First-principles data

Formula & Space group & Case & Method & Surface ionization potential [eV] \\
\hline
In5GaP6 & C2 & (100) surface, 18.5 Å film & DFT (LDA) & 5.21 \\
TeS2 & P2/c & (001) surface & r2SCAN+D4 & 5.63 \\
Ag2CdSiTeS3 & Cm & (110) face, top layer half a layer of Cd, then S, from the bulk band edges & hybrid DFT (HSE06) & 5.86 \\
lanthanum aluminate & I4/mcm & (100) face & DFT (r2SCAN) & 6.42 \\